Task: estimate the r2SCAN result for Ag2BiAlS4 (Pmn21) (at 300 K).
Answer: median speed (heat carriers along the best direction) 1.4 km/s and median lifetime (heat carriers along the best direction) 6.7 ps

Task: estimate the r2SCAN+U result for RbVO(PO₄) (P2₁2₁2₁, #19) (at a temperature of 300 K).
Answer: median speed (heat carriers) 2.1 km/s

Q: What does r2SCAN give for BaP₁₀ (Cmc2₁, #36) (at a temperature of 300 K)?
A: The median speed (heat carriers along the worst direction) is 1.5 km/s and the median lifetime (heat carriers along the worst direction) is 15 ps.

Task: estimate the r2SCAN result for K2EuF6 (Immm) (at 300 K).
Answer: median speed (heat carriers along the worst direction) 1.5 km/s and median lifetime (heat carriers along the worst direction) 8.6 ps

Q: What does r2SCAN+rVV10 give for NiGeSe₃ (C2/m, #12) (at a temperature of 300 K)?
A: The median speed (heat carriers along the worst direction) is 0.85 km/s and the median lifetime (heat carriers along the worst direction) is 25 ps.

Task: estimate the r2SCAN+rVV10 result for ordered Sn₀.₅Ge₀.₅Se (Pmc2₁, #26) (at a temperature of 300 K).
Answer: median speed (heat carriers along the best direction) 1.2 km/s and median lifetime (heat carriers along the best direction) 8.1 ps

Task: estimate the r2SCAN+rVV10 result for ordered MoTe₁.₅Se₀.₅ (P3m1, #156) (at a temperature of 600 K).
Answer: median speed (heat carriers along the best direction) 2.0 km/s and median lifetime (heat carriers along the best direction) 15 ps

Task: estimate the r2SCAN+rVV10 result for BaSrZnP₂ (Cmc2₁, #36) (at a temperature of 300 K).
Answer: median speed (heat carriers along the worst direction) 2.1 km/s and median lifetime (heat carriers along the worst direction) 10 ps

Task: estimate the r2SCAN+rVV10 result for KMgSb (P4/nmm, #129) (at a temperature of 300 K).
Answer: median speed (heat carriers along the best direction) 1.6 km/s and median lifetime (heat carriers along the best direction) 16 ps

Task: estimate the r2SCAN result for Ca₄O₃F₂ (C2/m, #12) (at a temperature of 300 K).
Answer: median speed (heat carriers along the best direction) 2.8 km/s and median lifetime (heat carriers along the best direction) 4.2 ps

Task: estimate the r2SCAN+rVV10 result for 1T-Gd₂CCl₂ (at a temperature of 600 K).
Answer: median speed (heat carriers along the worst direction) 1.9 km/s and median lifetime (heat carriers along the worst direction) 59 ps

Task: estimate the r2SCAN result for TlSe-type KInS₂ (at a temperature of 300 K).
Answer: median speed (heat carriers along the best direction) 2.8 km/s and median lifetime (heat carriers along the best direction) 7.4 ps

Task: estimate the r2SCAN+rVV10 result for CaLa2Se4 (P2/m) (at 600 K).
Answer: median speed (heat carriers along the best direction) 1.4 km/s and median lifetime (heat carriers along the best direction) 5.8 ps

Q: What does r2SCAN give for CaPdIrO6 (P-31c) (at 300 K)?
A: The median speed (heat carriers along the best direction) is 2.3 km/s and the median lifetime (heat carriers along the best direction) is 13 ps.

Task: estimate the r2SCAN result for BaAu₂(SO₄)₄ (C2/m, #12) (at a temperature of 600 K).
Answer: median speed (heat carriers along the best direction) 1.8 km/s

Task: estimate the r2SCAN result for soluble anhydrite (CaSO₄) (P6₂22, #180) (at a temperature of 600 K).
Answer: median speed (heat carriers) 3.3 km/s

Task: estimate the r2SCAN result for CaZnGeO₄ (Cmcm, #63) (at a temperature of 300 K).
Answer: median speed (heat carriers along the worst direction) 2.5 km/s and median lifetime (heat carriers along the worst direction) 13 ps

Task: estimate the r2SCAN+rVV10 result for K₂CuNbS₄ (Fddd, #70) (at a temperature of 300 K).
Answer: median speed (heat carriers along the best direction) 2.1 km/s and median lifetime (heat carriers along the best direction) 1.9 ps

Q: What does r2SCAN give for NaCrSeS (R3m) (at 300 K)?
A: The median speed (heat carriers along the worst direction) is 1.6 km/s and the median lifetime (heat carriers along the worst direction) is 11 ps.

Q: What does r2SCAN give for Na₃Y(CO₃)₃ (Ama2, #40) (at a temperature of 300 K)?
A: The median speed (heat carriers) is 3.0 km/s.

Q: What does r2SCAN give for AuInS (P2₁/c, #14) (at a temperature of 300 K)?
A: The median speed (heat carriers along the best direction) is 1.3 km/s and the median lifetime (heat carriers along the best direction) is 48 ps.

Q: What does r2SCAN give for SrGa2S4 (Cccm) (at 300 K)?
A: The median speed (heat carriers along the best direction) is 2.4 km/s and the median lifetime (heat carriers along the best direction) is 7.7 ps.

Task: estimate the r2SCAN+rVV10 result for PdPS (Pbcn, #60) (at a temperature of 600 K).
Answer: median speed (heat carriers along the worst direction) 1.4 km/s and median lifetime (heat carriers along the worst direction) 47 ps

Q: What does r2SCAN give for Ag2Mn2AlS6 (C2/m) (at 300 K)?
A: The median speed (heat carriers along the best direction) is 1.8 km/s and the median lifetime (heat carriers along the best direction) is 0.79 ps.

Q: What does r2SCAN+U give for InMoO₄ (Cmmm, #65) (at a temperature of 300 K)?
A: The median speed (heat carriers along the best direction) is 3.3 km/s and the median lifetime (heat carriers along the best direction) is 4.3 ps.

Task: estimate the r2SCAN+U result for calcium-ferrite-type CaCr₂O₄ (at a temperature of 600 K).
Answer: median speed (heat carriers along the worst direction) 3.2 km/s and median lifetime (heat carriers along the worst direction) 4.3 ps

Q: What does r2SCAN give for epsilon-Ag₂V₄O₁₁ (C2/m, #12) (at a temperature of 300 K)?
A: The median speed (heat carriers along the best direction) is 2.5 km/s and the median lifetime (heat carriers along the best direction) is 0.42 ps.

Q: What does r2SCAN+rVV10 give for GaSnON (Pca2₁, #29) (at a temperature of 300 K)?
A: The median speed (heat carriers along the worst direction) is 1.6 km/s and the median lifetime (heat carriers along the worst direction) is 210 ps.

Q: What does r2SCAN+U give for MnO(OH) (Pnma) (at 300 K)?
A: The median speed (heat carriers along the worst direction) is 2.6 km/s and the median lifetime (heat carriers along the worst direction) is 21 ps.

Q: What does r2SCAN give for Cs₂Ni₃S₄ (Fmmm, #69) (at a temperature of 300 K)?
A: The median speed (heat carriers along the worst direction) is 0.75 km/s and the median lifetime (heat carriers along the worst direction) is 8.4 ps.

Task: estimate the r2SCAN+U result for CrSnO₂ (P6₃/mmc, #194) (at a temperature of 600 K).
Answer: median speed (heat carriers along the best direction) 3.5 km/s and median lifetime (heat carriers along the best direction) 2.7 ps

Q: What does r2SCAN give for Sr₂MnZrS₅ (Cmc2₁, #36) (at a temperature of 300 K)?
A: The median speed (heat carriers along the worst direction) is 1.6 km/s and the median lifetime (heat carriers along the worst direction) is 12 ps.